compound; space group; functional; result
Na3Y2ScTe6; C2/m; r2SCAN+rVV10 shifted to the HSE06 gap; "n(0) 2.65; high-frequency relative permittivity 7.00; n at 589 nm 3.05; optical anisotropy Δn in the long-wavelength limit 0.191; birefringence value (Δn) at λ = 589 nm 0.396; direct absorption edge (α = 1 μm⁻¹) 2.41 eV"
Ca2TeI2; P-3m1, no. 164; r2SCAN+rVV10 shifted to the HSE06 gap; "n(0) 2.10; high-frequency relative permittivity 4.42; n at 589 nm 2.19; optical anisotropy Δn in the long-wavelength limit 0.023; birefringence value (Δn) at λ = 589 nm 0.032; reciprocal dispersive power 16"
YAgBi2S5; Cmc21, no. 36; r2SCAN shifted to the HSE06 gap + SOC; "n(0) 3.00; high-frequency relative permittivity 9.02; n at 589 nm 3.52; optical anisotropy Δn in the long-wavelength limit 0.182; birefringence value (Δn) at λ = 589 nm 0.157; direct absorption edge (α = 1 μm⁻¹) 1.55 eV"
Mn2O(PO4); Pnma; r2SCAN+U shifted to the HSE06 gap; "n(0) 1.94; high-frequency relative permittivity 3.78; n at 589 nm 2.17; optical anisotropy Δn in the long-wavelength limit 0.137; birefringence value (Δn) at λ = 589 nm 0.133; direct absorption edge (α = 1 μm⁻¹) 2.17 eV"
KCo3Fe(PO4)3; Pnnm, no. 58; r2SCAN+U shifted to the HSE06 gap; "n(0) 1.69; high-frequency relative permittivity 2.87; n at 589 nm 1.71; optical anisotropy Δn in the long-wavelength limit 0.016; birefringence value (Δn) at λ = 589 nm 0.017; reciprocal dispersive power 46"
Rb3Ca2I2Cl5; I4/mmm; r2SCAN+rVV10 shifted to the HSE06 gap; "n(0) 1.70; high-frequency relative permittivity 2.89; n at 589 nm 1.73; optical anisotropy Δn in the long-wavelength limit 0.021; birefringence value (Δn) at λ = 589 nm 0.024; reciprocal dispersive power 34"
AgCuScF6; C2/c, no. 15; r2SCAN shifted to the HSE06 gap; "n(0) 1.55; high-frequency relative permittivity 2.41; n at 589 nm 1.58; optical anisotropy Δn in the long-wavelength limit 0.084; birefringence value (Δn) at λ = 589 nm 0.109; reciprocal dispersive power 22"
ordered RbBr0.625Cl0.375; R-3m, no. 166; r2SCAN+rVV10 shifted to the HSE06 gap; "n(0) 1.58; high-frequency relative permittivity 2.50; n at 589 nm 1.60; optical anisotropy Δn in the long-wavelength limit 0.001; birefringence value (Δn) at λ = 589 nm 0.001; reciprocal dispersive power 42"